Simulation summary

Compound & Symmetry & Functional & m*_e along the lightest axis [m₀] & Maximum directional electron effective mass [m₀] & CB to CB+1 separation ΔE at the CBM k-point [eV] & Minimum energy separation to the next conduction band for states near the CBM [eV] & Energy of the lowest opposite-spin conduction state above the conduction band minimum [eV] & Minimum eigenvalue of the hole effective-mass tensor [m₀] \\
\hline
CuGa3P2Se2 & P-4m2 & r2SCAN meta-GGA & 0.13 & 0.15 & 0.42 & 0.32 & 0.00 & 0.57 \\